First-principles data

crystal & space group & theory & result \\
\hline
GaInAsSb & P3m1, no. 156 & DFT-LDA & cell volume 333.2 Å³; number of atoms in the cell 12 \\
Li2AgBi & Fm-3m, no. 225 & DFT-LDA & volume of the conventional unit cell (Z = 4) 273.1 Å³ \\
MnCoRuSn & Pmmm, no. 47 & HSEsol & cell volume V 58.03 Å³; number of formula units Z 1 \\
Eu2BiO2 & I4/mmm, no. 139 & r2SCAN meta-GGA & volume of the conventional unit cell 226.6 Å³; number of atoms in the cell 10; volume per atom 22.66 Å³ \\
Nb2NiSe2S4 & C2/m, no. 12 & r2SCAN+rVV10 & unit cell volume (Z = 2) 356.2 Å³; volume per atom 19.79 Å³ \\
ZrRuSi2 & R-3m & DFT (PBEsol) & cell volume (hexagonal axes) 185.4 Å³; number of formula units Z 3 \\
TiNb3SiS4 & I4/mcm & r2SCAN meta-GGA & conventional cell volume (Z = 8) 2220 Å³; volume per atom 30.84 Å³ \\
Li2PbSbBi & P4mm & vdW-DF-cx & volume of the conventional unit cell 141.9 Å³; number of formula units Z 1 \\
Mg2RhAl3 & R-3m, no. 166 & vdW-DF-cx & cell volume (hexagonal axes, 18 atoms) 305.9 Å³ \\
Ga2PAs & C2/m, no. 12 & PET-OMAD-S (machine-learned potential) & unit cell volume 344.0 Å³; number of formula units Z 4 \\
ScMnFeCo3 & R3m, no. 160 & DFT (PBEsol) & cell volume (hexagonal axes, Z = 3) 224.9 Å³ \\
Ag5Cu & Cm & DFT (PBEsol) & cell volume (12 atoms) 190.5 Å³; volume per atom 15.88 Å³ \\